First-principles data

* Sr2HfTiO6 [C2/m]: DFT-PBEsol volume of the conventional unit cell 252.4 Å³, number of formula units Z 2
* HfSe5 [Cmcm]: SCAN+rVV10 volume of the conventional unit cell (Z = 4) 618.5 Å³, volume per atom 25.77 Å³
* S1 Te1 Zn2 [#156]: DFT-r2SCAN volume of the conventional unit cell 94.94 Å³, number of formula units Z 1
* Mn1 O4 Pb2 [#114]: vdW-DF3-opt2 volume of the conventional unit cell 847.3 Å³, number of formula units Z 8
* O3 Pd1 Zr1 [#11]: DFT-r2SCAN volume of the conventional unit cell (10 atoms) 141.9 Å³, volume per atom 14.19 Å³
* Ni1 Pb15 S32 [#5]: DFT-HSE06 volume of the conventional unit cell (Z = 2) 2282 Å³, volume per atom 23.77 Å³
* Fe3 Ge1 Sn2 [#191]: DFT-PBEsol volume of the conventional unit cell (Z = 2) 189.5 Å³, volume per atom 15.79 Å³
* CuAlO2 [P4mm]: MACE-MPA-0 (machine-learned potential) volume of the conventional unit cell (4 atoms) 46.33 Å³
* VSi2O6 [C2/m]: r2SCAN+rVV10 volume of the conventional unit cell (Z = 4) 433.8 Å³, volume per atom 12.05 Å³
* Zr2B [R-3m]: r2SCAN+rVV10 volume of the conventional unit cell (hexagonal axes) 304.0 Å³, number of atoms in the cell 18
* Mg1 N4 Sc2 Si1 [#121]: PET-OMat-S+D3(BJ) (machine-learned potential) volume of the conventional unit cell (Z = 2) 200.2 Å³
* Hf1 O8 Zr3 [#115]: DFT-PBE volume of the conventional unit cell 137.6 Å³, number of formula units Z 1
* Nb2CGa MAX phase: MACE-MPA-0 (machine-learned potential) volume of the conventional unit cell (Z = 2) 118.2 Å³
* Ge1 Pt1 Y1 [#194]: DFT-r2SCAN volume of the conventional unit cell 238.6 Å³, number of formula units Z 4
* spinel Sn3N4 [Fd-3m]: r2SCANh volume of the conventional unit cell 729.1 Å³, number of formula units Z 8
* Cr1 Fe1 O5 P1 [#58]: r2SCAN+U volume of the conventional unit cell (Z = 4) 391.0 Å³, volume per atom 12.22 Å³
* Ca2 O3 Sr1 [#71]: MACE-MPA-0+D3(BJ) (machine-learned potential) volume of the conventional unit cell (Z = 2) 189.3 Å³, volume per atom 15.77 Å³
* Mg2Hg2SeTe3 [Pm]: PET-OMAD-S (machine-learned potential) volume of the conventional unit cell 258.8 Å³, number of formula units Z 1, volume per atom 32.35 Å³
* Pd1 Sc1 Zn1 [#63]: DFT-r2SCAN volume of the conventional unit cell (12 atoms) 205.0 Å³
* Al1 Nb2 Sc1 Te6 [#164]: r2SCAN+rVV10 volume of the conventional unit cell 258.0 Å³, number of atoms in the cell 10
* As1 Ge1 Se1 [#52]: PBE+D3(BJ) volume of the conventional unit cell 598.3 Å³, number of formula units Z 8
* Si2 Y3 [#127]: DFT-r2SCAN volume of the conventional unit cell 238.5 Å³, number of formula units Z 2
* Al1 Au1 Hg2 Se4 [#121]: r2SCANh volume of the conventional unit cell 425.8 Å³, number of formula units Z 2
* B2SbAs [Cm]: DFT-PBEsol volume of the conventional unit cell 377.2 Å³, number of atoms in the cell 24, volume per atom 15.71 Å³